Calculated properties

compound  symmetry  functional  result
CuNa2RbS2  #139  DFT-r2SCAN  volume of the conventional unit cell 323.6 Å³; number of formula units Z 2
RhZnF7  #74  DFT-PBE  cell volume V 620.3 Å³; number of atoms in the cell 36; volume per atom 17.23 Å³
PdBa2P2  #71  DFT-r2SCAN  unit-cell volume (10 atoms) 257.6 Å³; volume per atom 25.76 Å³
Co4Cu3TlO12  #204  r2SCAN+U  volume of the conventional unit cell (40 atoms) 358.0 Å³
HfSnGe2O8  Imm2  DFT-PBEsol  unit cell volume 262.4 Å³; number of atoms in the cell 24; volume per atom 10.93 Å³
NiIrSi4  #166  DFT-PBEsol  unit-cell volume (hexagonal axes) 510.0 Å³; number of formula units Z 6; volume per atom 14.17 Å³
SnAg3Mg4  #166  DFT-PBEsol  unit cell volume (hexagonal axes, Z = 3) 455.5 Å³; volume per atom 18.98 Å³
InPtMg  #107  rMS-RPBEl  cell volume V (6 atoms) 108.1 Å³; volume per atom 18.01 Å³
C15 Ir2La  -  DFT-r2SCAN  unit cell volume (Z = 8) 457.0 Å³
Ir2PdF9  #2  DFT-r2SCAN  cell volume V (24 atoms) 304.6 Å³; volume per atom 12.69 Å³
CoSnMgF6  #149  DFT-PBEsol  conventional cell volume (Z = 1) 123.9 Å³
Fr2CsScF6  I4/m  PET-MAD-S 1.6 (machine-learned potential)  unit cell volume 464.7 Å³; number of formula units Z 2